- ordered BaMg$_{0.5}$Zn$_{0.5}$Bi$_{2}$ (No. 119): r²SCAN+rVV10 mean Bader charge (Ba) 1.25 e, mean Bader charge (Mg) 1.54 e, mean Bader charge (Zn) 0.10 e, mean Bader charge (Bi) -1.04 e
- C$_{12}$H$_{10}$Cu$_{3}$I$_{3}$N$_{6}$ (No. 2): r²SCAN+rVV10 mean Bader charge (Cu) 0.49 e, mean Bader charge (C) 0.36 e, mean Bader charge (N) -0.98 e, mean Bader charge (H) 0.15 e, mean Bader charge (I) -0.47 e